Calculated properties

Compound, Symmetry, System, Functional, Remark, Result
Ba2Pd6GaAs, R-3m, -, LAK, -, density of states within about 0.2 eV of the Fermi level 0.285 states/eV per atom
L12 Pt3Ag, -, +0.5% uniaxial strain along [110], DFT-PBEsol, doubtful, density of states within about 0.2 eV of the Fermi level 0.917 states/eV per atom
Hf2GaC, P63/mmc, -, DFT-PBEsol, -, density of states within about 0.2 eV of the Fermi level 0.289 states/eV per atom; shear modulus (Hill average) 108.7 GPa; Young's modulus (Hill average) 262.5 GPa; elastic constant C11 311.3 GPa; elastic constant C12 77.11 GPa; elastic constant C13 76.31 GPa
In4BiSb3, I4mm, at 2 GPa, r2SCAN+D4, -, density of states within about 0.2 eV of the Fermi level 0.263 states/eV per atom
HfZrB2, Amm2, -, DFT-r2SCAN, -, "density of states within about 0.2 eV of the Fermi level 0.563 states/eV per atom; mean Fermi velocity 4.076 10⁵ m/s; Drude plasma energy (mean over directions) 4.899 eV; resistivity times mean free path, ρλ (mean over directions) 10.77 10⁻¹⁶ Ω m²"
ThSi2-type YSi2, -, "+3% uniaxial strain along [100], other dimensions held", DFT (LDA), -, density of states within about 0.2 eV of the Fermi level 0.450 states/eV per atom
Ta7Cr6, -, "(10-11) film, about 8 Å thick", WC, -, density of states within about 0.2 eV of the Fermi level 1.164 states/eV per atom
LaYPd2In4(010), Amm2, 11.4 Å film, v2-sregTM, doubtful, density of states within about 0.2 eV of the Fermi level 0.557 states/eV per atom